AMSET in r²SCAN predicts that r-boron nitride (temperature: 300, carriers: holes, doping: 19) has an AMSET-predicted Seebeck coefficient α at n_h = 10¹⁹ cm⁻³ and T = 300 K of 506 uV/K.